Computed values

When HfTiO4 (Pbcn) is measured, the static permittivity is 33.3 (ceramic, quenched (high) form). r²SCAN predicts that HfTiO4 in #15 has a static dielectric constant of 27.
r²SCAN predicts that LuPO4 in P6222 has a static dielectric constant of 10.
r2SCAN, with HSE06's ε∞ predicts that Gd6TeO12 in #148 has a static dielectric constant of 15.
r²SCAN predicts that Hg2P3Cl in C2/c has a static dielectric constant of 19.
r2SCAN and r2SCAN+rVV10 gives CuC2NH2Br in #2 a static dielectric constant of 5.
r2SCAN and r2SCAN+rVV10 predicts that GeSb2Te4 in #55 has a static dielectric constant of 26.
r²SCAN predicts that Li2Al2Si3O10·2H2O in Fdd2 has a static dielectric constant of 6.
r2SCAN+U and HSE06 predicts that CeB4O6(OH)2Cl in #9 has a static dielectric constant of 7.
PBEsol predicts that Sr3Ca3SnS8 in #166 (-3% strain applied along the [11-20] axis) (remark: doubtful) has a static dielectric constant of 11.
r²SCAN gives Ag2ZnSiSe4 in I-4 a static dielectric constant of 10.
r2SCAN and HSE06 predicts that BaGd2O4 in #227 has a static dielectric constant of 17.
r²SCAN gives Na3NiH5 in Cmcm a static dielectric constant of 12.
r²SCAN gives BaReH9 in #194 a static dielectric constant of 10.
r2SCANh gives AsSe2 in #5 a static dielectric constant of 9.
r²SCAN gives Sr3Al2P4 in #15 a static dielectric constant of 15.
r2SCAN and r2SCAN+rVV10 predicts that Mg(AsF6)2 in P-1 has a static dielectric constant of 4.
r2SCAN and HSE06 gives MnRh2S4 in #227 a static dielectric constant of 11.
r2SCAN and HSE06 gives AgCuF3 in P-1 a static dielectric constant of 8.
r2SCAN and r2SCAN+rVV10 predicts that WTeSe in #187 has a static dielectric constant of 14.
r²SCAN predicts that Zr3Pd4Sb4 in #121 has a static dielectric constant of 20.
PBEsol gives GaAlSe2 in #62 a static dielectric constant of 21.
r²SCAN gives CsZr2(AsO4)3 in #167 a static dielectric constant of 10.
Measurements on Na2MoO4 (Fd-3m) find a static permittivity of 4.1 (α, ceramic, at 13.394 GHz, sintered at 660 °C). HSE06+D3 predicts that Na2MoO4 in #227 has a static dielectric constant of 6.
r2SCAN+rVV10 and HSE06 predicts that C6H4Cl2N2NiS in #51 has a static dielectric constant of 4.